| Compound | Space group | Case | Functional | Remark | Result |
|---|---|---|---|---|---|
| rock-salt InP | Fm-3m | Fe substituting for In, 12.5% Fe | PBEsol+DMFT | - | largest screened d-shell local moment in the paramagnetic phase 2.722 μ_B; maximum equal-time d-shell moment 2.917 μ_B |
| tetragonal tungsten manganese boride W2MnB2 | P4/mbm | - | PBEsol+DMFT | not the ground state | largest screened d-shell local moment in the paramagnetic phase 1.838 μ_B; maximum equal-time d-shell moment 2.479 μ_B |
| FeCo2Ga | P4/mmm | neutral Ga vacancy, 32-atom cell | PBEsol+DMFT | - | largest screened d-shell local moment in the paramagnetic phase 2.524 μ_B; maximum equal-time d-shell moment 2.740 μ_B |
| tetragonal Ni-Ag compound NiAg3 | P4/nmm | keeping the NiPt3 lattice | PBEsol+DMFT | - | largest screened d-shell local moment in the paramagnetic phase 0.290 μ_B; maximum equal-time d-shell moment 1.008 μ_B; quasiparticle mass renormalization 1.814 |
| TiAuAg | I4mm | on the lattice of ScAuAg | PBEsol+DMFT | - | largest screened d-shell local moment in the paramagnetic phase 0.600 μ_B; maximum equal-time d-shell moment 1.760 μ_B; quasiparticle mass renormalization 1.717 |
| rhombohedral Sr-Ni-Al compound SrNiAl2 | R3m | (11-20)-oriented surface, film 4.2 angstroms in thickness | PBEsol+DMFT | - | largest screened d-shell local moment in the paramagnetic phase 0.073 μ_B; maximum equal-time d-shell moment 0.923 μ_B; quasiparticle mass renormalization 1.074 |
| orthorhombic iron palladium boride Fe7PdB4 | Immm | near pair | PBEsol+DMFT | - | largest screened d-shell local moment in the paramagnetic phase 1.497 μ_B; maximum equal-time d-shell moment 2.219 μ_B |
| MoWGe4 | Cmmm | - | PBEsol+DMFT | - | largest screened d-shell local moment in the paramagnetic phase 0.095 μ_B; maximum equal-time d-shell moment 1.708 μ_B; quasiparticle mass renormalization 1.040 |
| FeIr2Rh | I4/mmm | (100) surface, 7.6 Å film | PBEsol+DMFT | - | largest screened d-shell local moment in the paramagnetic phase 2.708 μ_B; maximum equal-time d-shell moment 2.899 μ_B |
| cubic Rh-Ni-Al compound Rh2NiAl | Fm-3m | (110)-oriented surface, film 10.4 angstroms in thickness | PBEsol+DMFT | - | largest screened d-shell local moment in the paramagnetic phase 0.698 μ_B; maximum equal-time d-shell moment 1.180 μ_B |
| cubic Pd-Sn compound Pd7Sn | Fm-3m | - | PBEsol+DMFT | - | largest screened d-shell local moment in the paramagnetic phase 0.076 μ_B; maximum equal-time d-shell moment 0.712 μ_B; quasiparticle mass renormalization 1.136 |
| Mo3Si4C7 | R3m | at 7.5 GPa | PBEsol+DMFT | - | largest screened d-shell local moment in the paramagnetic phase 0.182 μ_B; maximum equal-time d-shell moment 1.741 μ_B; quasiparticle mass renormalization 1.119 |